Simulation summary

thortveitite (Sc2Si2O7) in C2/m by G₀W₀@r2SCAN -> calculated band gap by G0W0 7.83 eV